Simulation summary

compound & space group & theory & result \\
\hline
monoclinic MnHf$_{2}$Te$_{4}$ & No. 12 & DFT-PBEsol & unit cell volume (14 atoms) 346.9 Å³ \\
SrCu2In2 & I4/mmm & BLYP & unit cell volume 242.1 Å³; number of atoms in the cell 10 \\
triclinic PuRbGe$_{2}$Cl$_{8}$ & No. 2 & r2SCAN+rVV10 & unit cell volume 364.3 Å³; number of atoms in the cell 12; volume per atom 30.36 Å³ \\
trigonal Mg$_{2}$Cd$_{2}$STe$_{3}$ & No. 156 & SCAN & unit cell volume (8 atoms) 250.7 Å³ \\
rhombohedral Y$_{2}$Ca$_{3}$Te$_{6}$ & No. 166 & r2SCAN+rVV10 & unit cell volume (hexagonal axes, Z = 3) 1094 Å³ \\
tetragonal Al$_{4}$Pt$_{3}$Ru & No. 123 & MACE-MPA-0 (machine-learned potential) & unit cell volume (Z = 1) 113.8 Å³ \\
D022 Pd$_{3}$Ta & No. 139 & DFT-PBEsol & unit cell volume 119.4 Å³; number of formula units Z 2 \\
bcc Sr & - & DFT-PBE & unit cell volume 107.9 Å³; number of atoms in the cell 2 \\